When Ba3Pt4Sn4 (Immm, no. 71) is calculated with r²SCAN, the colour CIELAB (L*) is 78, the colour CIELAB (a*) is -1, the colour CIELAB (b*) is 20 and the colour CIELAB (C*) is 20.

When a vacancy on the Si sublattice (V_Si) in sinoite (Si2ON2) is calculated with HSE06, the transition level above valence band (+2/+1) is 1.18 eV, the transition level below conduction band (+2/+1) is 5.41 eV, the transition level above valence band (+1/0) is 1.19 eV, the transition level below conduction band (+1/0) is 5.40 eV, the transition level above valence band (0/-2) is 2.58 eV and the transition level below conduction band (0/-2) is 4.00 eV.

We ran r²SCAN on Ag14AuAs (Amm2, no. 38) and found that its field gradient Vzz (As) is 6.50 ×10²¹ V/m², its field gradient's asymmetry (As) is 0.22, its quadrupole coupling size (As) is 48.8 MHz and its highest NQR line (As) is 24.6 MHz.

We ran r2SCAN+U on a neutral O vacancy in NiTiTeO6 (P42nm) (O-rich) and found that its defect formation energy is 2.84 eV.

When Ca4Cu2Au5 (P2/m) is calculated with r²SCAN, the states at the Fermi level is 0.32 per eV per atom.

We ran r2SCAN+U on W2O5 (P2/m, no. 10) and found that its plasma frequency is 3.35 eV, its rms Fermi velocity is 6.61 ×10⁵ m/s, its resistivity times mean free path is 31.8 ×10⁻¹⁶ Ω m², its lowest plasma frequency is 0.22 eV, its highest plasma frequency is 5.78 eV and its resistivity times mean free path along best axis is 10.8 ×10⁻¹⁶ Ω m².

When MoPd3Pt3 (P63/m, no. 176) is calculated with r²SCAN, the reflectance (450 nm) is 64 %, the reflectance (550 nm) is 67 %, the reflectance (633 nm) is 70 % and the reflectance (650 nm) is 70 %.

We ran r2SCAN and r2SCAN+rVV10 on Ba2ZnHfS5 (Cmc21, no. 36) and found that its electronic permittivity is 5.70, its ionic permittivity is 15.0, its refractive index is 2.39, its birefringence is 0.230, its reflectance below the gap is 0.168 and its electronic polarisability is 32.3 Å³ per formula unit.

We ran r²SCAN on Ba8Ti3Nb4O24 (P3m1, no. 156) and found that its electrons per atom (filled shells, Ba 5p) is 5.9, its band centre from the valence band top (filled shells, Ba 5p) is -10.45 eV, its electrons per atom (filled shells, Ti 3d) is 2.0, its band centre from the valence band top (filled shells, Ti 3d) is -2.98 eV, its electrons per atom (filled shells, Nb 4d) is 2.6 and its band centre from the valence band top (filled shells, Nb 4d) is -3.46 eV.

When Al-site Nd in Al2Si2O7 (C2/c) (optimal growth conditions for forming the defect) is calculated with r2SCAN with HSE06 band edges (remark: further charges may be stable), the formation energy with Fermi level at valence band top (charge +1) is 0.80 eV, the formation energy with Fermi level at valence band top (charge 0) is 2.55 eV, the formation energy with Fermi level at valence band top (charge -1) is 8.96 eV and the formation energy with Fermi level at valence band top (charge -2) is 15.16 eV.

We ran PET-OMat-S (machine-learned potential) on Be2Pb2P3Sb (C2) and found that its shear modulus (Hill average) is 32.32 GPa, its Young's modulus (Hill average) is 81.72 GPa, its Poisson's ratio (Hill average) is 0.264, its longitudinal speed of sound in a polycrystal is 4.163 km/s, its transverse speed of sound in a polycrystal is 2.357 km/s and its elastic Debye temperature is 274.1 K.

We ran HSE06 on MnCo3Pt2Ni2 (P-4m2) and found that its theoretical band gap is 0.00 eV.